First-principles data

Ge2 In1 N8 Y3 Zn2 (C2) / r²SCAN / conventional cell volume 460.5 Å³ / number of atoms in the cell 32
cobalt nickel silicide CoNi3Si8 (C2/m) / PET-MAD-S 1.6 (machine-learned potential) / volume of the conventional unit cell (24 atoms) 305.6 Å³
ordered Sn0.3Si0.7 (R3m) / PET-OMAD-S (machine-learned potential) / volume of the conventional unit cell (hexagonal axes) 719.1 Å³ / number of atoms in the cell 30
calcium mercury nitride Ca2HgN (P-3m1) / r2SCAN+rVV10 / unit cell volume (4 atoms) 85.44 Å³
copper tantalum vanadium sulfide Cu6TaVS8 (P-4m2) / PET-OMat-S (machine-learned potential) / unit cell volume (16 atoms) 327.8 Å³ / volume per atom 20.49 Å³
CaMgMo2N6 (P1) / PBEsol (remark: doubtful: it relaxed to a cell whose proportions differ from the given one's by over 8%) / unit cell volume (Z = 1) 138.2 Å³
nickel rhodium fluoride NiRhF6 (R-3) / PBEsol / unit cell volume (hexagonal axes) 281.3 Å³ / number of atoms in the cell 24
strontium lanthanum tantalum phosphide Sr2LaTaP4 (C2/m) / PBE / volume of the unit cell 392.2 Å³ / number of atoms in the cell 16